First-principles data

r²SCAN with HSE06 band edges run on CaIn2S4 (calcium indium sulfide) (space group Cccm, #66), lithium dopant on a calcium site (Li(Ca)) (remark: further charges may be stable) finished: (0/-) CTL above the VBM = 0.52 eV, (0/-) CTL below the CBM = 2.59 eV
r²SCAN+U run on NiTi4(PO4)6 (space group R-3) finished: K/G = 1.98, longitudinal speed of sound = 7.97 km/s, transverse speed of sound = 4.38 km/s, average acoustic velocity = 4.89 km/s, characteristic Debye temperature Θ = 628 K, κL,min = 1.7 W m⁻¹ K⁻¹
TPSS run on ZrRh6Ge4 (space group P-6m2), neutral Rh vacancy (5-fold site), 33-atom cell, from the pure elements (remark: doubtful: it includes the strain energy of another functional's geometry) finished: formation energy = 1.6 eV
r²SCAN+U run on FeTi(PO4)2 (space group P2_1/m, #11) finished: energy above the hull (EAH) = 26 meV/atom, density ρ = 3.41 g/cm³
r²SCAN+rVV10 run on AuIn2(111)–ML arsenene interface finished: work per unit area to rigidly separate the interface = 0.499 J/m2, interlayer distance = 2.671 angstrom, work function Φ of the contact = 4.225 eV, shift of the vacuum level caused by the 2D overlayer = 0.073 eV
r2SCAN run on Ag2InF6 (space group P4_2/mnm, #136) finished: Curie temperature = 104 K, mean-field critical temperature = 137 K, Curie–Weiss temperature = 137 K, magnon bandwidth = 244 meV
r2SCAN run on Mg3Nb2O8 (space group Cmce, #64) finished: energy above the hull (EAH) = 46 meV/atom, atomisation energy per atom = 6.09 eV per atom, density ρ = 4.12 g/cm³
r²SCAN+U shifted to the HSE06 gap run on MgMnO(AsO4) (space group P2_12_12_1, #19) finished: refractive index along the a axis at 589 nm = 1.97, b-axis refractive index at 589 nm = 1.80, refractive index at 589 nm for light polarized along c = 1.83
r²SCAN shifted to the HSE06 gap run on TmHfF7 (space group P2_1, #4) finished: refractive index along the a axis at 589 nm = 1.47, b-axis refractive index at 589 nm = 1.48, RI (λ = 589 nm, ⊥ ab plane) = 1.49
r2SCAN run on CsLiGd2O4 (space group Cmcm) finished: Curie–Weiss temperature = -19 K
HSE06+D3 run on MgPb2I6 (space group C2/m, #12), two-dimensional structure, 1 layer finished: cleavage energy = 0.1 J/m2
r²SCAN+U run on MgInMoO4 (space group Imma, #74), molybdenum 3d5/2 core state finished: binding energy with respect to the top of the valence band = 229.12 eV
r2SCAN run on CsTeF5 (caesium pentafluorotellurate(IV)) (space group Pnma, #62) finished: average phonon frequency of the Cs atoms = 55 1/cm, average phonon frequency of the Te atoms = 185 1/cm, average phonon frequency of the F atoms = 271 1/cm
r2SCAN run on TiVAg (space group I4/mmm, #139) finished: 3d-projected local density of states at the Fermi level per eV per titanium atom = 0.99, 3d-projected local density of states at the Fermi level per eV per vanadium atom = 0.99, 4d-projected local density of states at the Fermi level per eV per silver atom = 0.031
HSE06 run on Ti2O3 (titanium sesquioxide) (space group P-1, #2) finished: maximum absolute site-projected moment within Ti spheres = 0.65 Bohr magnetons
r²SCAN+DMFT at 600 K with a fixed double counting, paramagnetic run on Nb2Mn3Al (space group P6_3/mmc, #194), double counting: fixed, kelvin: 600 finished: theoretical paramagnetic-phase band gap from dynamical mean-field theory = 0.0 eV
HSE06 run on Ca3IrN3 (space group P6_3/m, #176) finished: theoretical lowest direct bandgap = 0.34 eV, bandgap calculated with spin–orbit coupling (SOC) = 0.30 eV, theoretical direct gap Eg,dir with spin-orbit coupling included = 0.44 eV
r2SCAN run on ScZr2Cu (space group I4/mmm, #139) finished: Sc 3d electron count per atom (filled states) = 1.8, EF-referenced center of mass of the occupied Sc 3d partial DOS = -1.44 eV, Zr 4d electron count per atom (filled states) = 3.2, EF-referenced center of mass of the occupied Zr 4d partial DOS = -1.25 eV, Cu 3d electron count per atom (filled states) = 9.7, EF-referenced center of mass of the occupied Cu 3d partial DOS = -3.30 eV
r²SCAN+rVV10 run on C20H20Cl2CoN4O10 (space group P-1, #2) finished: magnetic polarization J = 0.062 T
r²SCAN with HSE06 band edges run on YCuS2 (space group Pnma, #62), yttrium self-interstitial (Y(i)) finished: emission FWHM at 300 K for hole capture in charge state +2 = 0.31 eV
r²SCAN+rVV10 run on Ba2ZnSnS5 (space group Cmc2_1, #36) finished: Ba 5p electron count per atom (filled states) = 6.0, VBM-referenced center of mass of the occupied Ba 5p partial DOS = -11.82 eV, Zn 3d electron count per atom (filled states) = 10, VBM-referenced center of mass of the occupied Zn 3d partial DOS = -5.95 eV, Sn 5s electron count per atom (filled states) = 1.2, VBM-referenced center of mass of the occupied Sn 5s partial DOS = -7.75 eV
r²SCAN+U+rVV10 run on RbHg2MnBr8 (space group P-1, #2) finished: formation enthalpy = -0.9 eV per atom
r2SCAN run on Na3Al(PO4)2 (space group C2/m, #12) finished: compression modulus = 95 GPa
PBEsol run on EuAl2Ge2 (space group P-3m1, #164), neutral germanium-on-aluminum antisite (Ge(Al)), 30-atom cell finished: mean outward NN displacement Δr around the defect = 0.003 angstrom, maximum host-atom displacement = 0.109 angstrom